Calculated properties

compound  symmetry  case  theory  lowest zone-center optical phonon frequency (negative if imaginary) [cm⁻¹]
W  Pm-3n  -  PET-OMat-S (machine-learned potential)  98.76
Al2B2GaP5  Cm  [010] axis strained uniaxially by +1.5%  r2SCAN  111.5
Ag6AsPS8  Pm  [100] axis strained uniaxially by -1.6%  PBEsol  20.77
CdB2TiO6  R-3  -  revPBE0  134.5